hexagonal ZrV$_{2}$ [P6/mmm] | PBEsol+DMFT | γ 15.384 mJ/(mol K²) [expt.: ZrV2 (Laves phase, Fd-3m): Sommerfeld coefficient = 49.5 mJ/(mol K²)]
PtCoGa [P-1] | PBEsol+DMFT | γ 32.22 mJ/(mol K²)